Crystal & Space group & Functional & Result \\
\hline
Ge2In2STe4 & P-3m1, trigonal & rVV10 & unit cell volume (9 atoms) 262.3 Å³ \\
Al3P2Sb & I-4m2, tetragonal & PET-OMat-S (machine-learned potential) & unit-cell volume (12 atoms) 284.0 Å³ \\
GdNi & Pm-3m, cubic & r²SCAN & unit cell volume (2 atoms) 38.94 Å³ \\
CuAuBrI & Pmm2, orthorhombic & PET-OMat-S (machine-learned potential) & volume of the unit cell 116.3 Å³; number of formula units Z 1 \\
ClF & P2_1/c, monoclinic & rev-vdW-DF2 & unit cell volume (Z = 4) 149.4 Å³ \\
BiGaO3 & Pnma, orthorhombic & r²SCAN & unit cell volume 233.4 Å³; number of formula units Z 4 \\
Ag4S3O3 & P1 & r²SCAN & volume of the unit cell 167.8 Å³; number of formula units Z 1; volume per atom 16.78 Å³ \\
wurtzite ZnO & - & GGA-PBEsol & cell volume 47.16 Å³; number of formula units Z 2; volume per atom 11.79 Å³ \\
CuTiP2 & P4/nmm, tetragonal & vdW-DF-cx & volume of the conventional unit cell (Z = 2) 107.0 Å³ \\
Ca2MgS3 & P-3m1 & GGA-PBEsol & volume of the unit cell 123.9 Å³; number of formula units Z 1; volume per atom 20.65 Å³ \\
SbTe3 & P4/mmm, tetragonal & r2SCAN+rVV10 & unit-cell volume 125.3 Å³; number of atoms in the cell 4 \\
CaCoNi2Ga4 & R-3m, rhombohedral & GGA-PBEsol & volume of the conventional unit cell (hexagonal axes, Z = 3) 368.0 Å³ \\